Simulation summary

With HSE06, we obtain for Ge6Hf2Ti in C222, No. 21 a cell volume (Z = 2) of 305.6 Å³ and a volume per atom of 16.98 Å³.

With r2SCAN, we obtain for KBeP in Pnma a unit cell volume (Z = 4) of 271.8 Å³.

With r2SCAN, we obtain for O2RbSb in C2/c, No. 15 a cell volume V of 337.5 Å³, a number of formula units Z of 4 and a volume per atom of 21.09 Å³.

Calculations on ZrNb4Al2C3 in R-3m with r2SCAN yield a volume of the conventional unit cell (hexagonal axes, 30 atoms) of 428.7 Å³.

With PBE+U, we obtain for CsF8Mn2Rb in P4/nmm, No. 129 a unit cell volume of 399.6 Å³ and a number of atoms in the cell of 24.

With r2SCAN, we obtain for Mn2CoH6 in Fm-3m a cell volume (Z = 4) of 246.2 Å³.

With PET-OMat-S (machine-learned potential), we obtain for FeMn3Ni4 in P2/m, No. 10 a volume of the conventional unit cell of 96.38 Å³, a number of atoms in the cell of 8 and a volume per atom of 12.05 Å³.

With r2SCAN, we obtain for Co3Fe3Si2 in Pmmm, No. 47 a unit-cell volume of 87.28 Å³ and a number of atoms in the cell of 8.

With r2SCAN, we obtain for PbS4Sr3 in P4/mmm, No. 123 a cell volume V of 219.3 Å³ and a number of atoms in the cell of 8.

Calculations on Al2As6Ga5N in Cm, No. 8 with PBEsol yield a unit cell volume of 586.0 Å³ and a number of atoms in the cell of 28.

With PBEsol, we obtain for Al3Cd3OS2Sb3 in Cm, No. 8 a volume of the conventional unit cell of 602.3 Å³ and a number of atoms in the cell of 24.

Calculations on AsRhSr in P2_13, No. 198 with r2SCAN yield a unit-cell volume of 278.3 Å³ and a number of formula units Z of 4.